With r²SCAN, we obtain for LaPdAl3 [Pnma] an intensity reflection coefficient at 450 nm of 56 %, an intensity reflection coefficient at 550 nm of 54 %, an intensity reflection coefficient at 633 nm of 54 % and an intensity reflection coefficient at 650 nm of 55 %.
With HSE06 + SOC, we obtain for holes in the valence band of Ruddlesden-Popper Ba2ZrO4 [I4/mmm] a highest power factor normalised by the relaxation time at 300 K of 25 ×10¹⁰ W/(m K² s), a highest power factor normalised by the relaxation time at 600 K of 44 ×10¹⁰ W/(m K² s) and a highest power factor normalised by the relaxation time at 900 K of 50 ×10¹⁰ W/(m K² s).
With vdW-DF3-opt1, we obtain for MgCdSn2P4 [I-4] a V/N of 25.1 Å³/atom.
Calculations on ZnB2O4 [C2/c] with HSE06 yield a calculated smallest direct gap of 6.80 eV.